Calculated properties

crystal & symmetry & functional & result \\
\hline
CsOs2O6 & Fd-3m & vdW-DF2 & cell volume V (Z = 8) 1128 Å³ \\
trigonal nickel zinc germanide Ni₂Zn₂Ge & No. 164 & r2SCAN & unit-cell volume (5 atoms) 67.19 Å³; volume per atom 13.44 Å³ \\
monoclinic MgXe₇I₈F₅₆ & No. 12 & r2SCAN+rVV10 & unit cell volume 2318 Å³; number of atoms in the cell 144 \\
trigonal KRaBaPt intermetallic & No. 156 & r2SCAN+rVV10 & volume of the unit cell 211.0 Å³; number of formula units Z 1 \\
monoclinic SiGeO₄ & No. 14 & LDA & conventional cell volume 100.2 Å³; number of formula units Z 2; volume per atom 8.347 Å³ \\
rhombohedral LaPdCuZn intermetallic & No. 160 & PET-OMat-S (machine-learned potential) & volume of the unit cell (hexagonal axes, 12 atoms) 244.8 Å³ \\
NbVO4F2 & P21 & r2SCAN & volume of the unit cell (Z = 2) 222.1 Å³ \\
monoclinic calcium hafnium tantalum nitride CaHf₂TaN₅ & No. 8 & PBEsol & conventional cell volume 232.0 Å³; number of atoms in the cell 18 \\